GdTa3O9 [P2_1/m] by r2SCAN meta-GGA → cell volume V 326.8 Å³, number of atoms in the cell 26, volume per atom 12.57 Å³
Sr2AgN [R3m] by r2SCAN+rVV10 → cell volume V (hexagonal axes) 292.1 Å³, number of formula units Z 3
LiBe3BO5 [P1] by r2SCAN meta-GGA → cell volume V (20 atoms) 139.6 Å³, volume per atom 6.980 Å³
SnGeS2 [Pmc21] by optB86b-vdW → cell volume V (8 atoms) 177.9 Å³
Li2TiS3 [C2/m] by r2SCAN meta-GGA → cell volume V 393.8 Å³, number of formula units Z 4
LiBC4As4 [P-43m] by B3LYP → cell volume V (10 atoms) 319.2 Å³, volume per atom 31.92 Å³
Cs2LiVO4 [Cmc2_1] by SevenNet-l3i5 (machine-learned potential) → cell volume V (32 atoms) 639.9 Å³
Pt4S3Se2Te3 [P3m1] by PBE+D3(BJ) → cell volume V 247.4 Å³, number of atoms in the cell 12
tin(II) tetrafluoroborate [Fm-3m] by HSE06+D3 → cell volume V 739.6 Å³, number of atoms in the cell 44, volume per atom 16.81 Å³
NbRuIr2 [P4/mmm] by optB88-vdW → cell volume V (4 atoms) 60.02 Å³
Sr2InRh3O8 [R3m] by r2SCAN meta-GGA → cell volume V (hexagonal axes) 596.6 Å³, number of atoms in the cell 42
NaLu2PS2 [R-3m] by r2SCAN+rVV10 → cell volume V (hexagonal axes, Z = 3) 386.8 Å³, volume per atom 21.49 Å³
AlGaP2 [P-4m2] by PET-MAD-S 1.6+D3(BJ) (machine-learned potential) → cell volume V 80.41 Å³, number of formula units Z 1
Ga3PAsSb [Imm2] by MACE-MPA-0 (machine-learned potential) → cell volume V 294.7 Å³, number of atoms in the cell 12
Tl2H2IBr3 [Fmm2] by rVV10 → cell volume V 938.7 Å³, number of formula units Z 4
Ti4CuInC2 [P-6m2] by HSE06 hybrid DFT → cell volume V 111.6 Å³, number of atoms in the cell 8
CuZnAs [P63mc] by r2SCAN meta-GGA → cell volume V (Z = 2) 106.7 Å³
TiMo4 [R-3m] by r2SCAN meta-GGA → cell volume V (hexagonal axes) 234.1 Å³, number of formula units Z 3
Cs2BaPuO6 [Fm-3m] by r2SCAN meta-GGA → cell volume V (Z = 4) 788.4 Å³, volume per atom 19.71 Å³
Pd15PtZn4 [P4/mmm] by r2SCAN meta-GGA → cell volume V (20 atoms) 292.0 Å³
SrSn3O4 [P-62c] by DFT (PBEsol) → cell volume V (16 atoms) 282.1 Å³, volume per atom 17.63 Å³
alpha-GeSe [Pnma] by rev-vdW-DF2 → cell volume V 187.9 Å³, number of formula units Z 4
Ta2VN3 [R32] by optB86b-vdW → cell volume V (hexagonal axes, Z = 3) 182.5 Å³, volume per atom 10.14 Å³
ZrTiW2N4 [I-4m2] by PET-MAD-S 1.6 (machine-learned potential) → cell volume V 166.8 Å³, number of formula units Z 2
AlB2-type tungsten diboride [P6/mmm] by PET-OMAD-S (machine-learned potential) → cell volume V (3 atoms) 26.09 Å³
Hg4S3Se [Pmn21] by Stillinger-Weber (force field) → cell volume V (16 atoms) 413.5 Å³, volume per atom 25.84 Å³
NbAl5 [R-3c] by DFT (PBE) → cell volume V (hexagonal axes) 590.3 Å³, number of formula units Z 6, volume per atom 16.40 Å³
PbZnTe2 [P-6m2] by PET-MAD-S 1.6+D3(BJ) (machine-learned potential) → cell volume V 306.5 Å³, number of atoms in the cell 8
Ba2ScPaO6 [Fm-3m] by r2SCAN meta-GGA → cell volume V 627.2 Å³, number of formula units Z 4
iodine monofluoride [Cmcm] by r2SCAN+D3(BJ) → cell volume V 231.1 Å³, number of atoms in the cell 8
L11 CuNi by DFT (PBEsol) → cell volume V (hexagonal axes) 64.98 Å³, number of formula units Z 3
Mg5RhCu [C2/m] by HSE06 hybrid DFT → cell volume V 268.3 Å³, number of formula units Z 2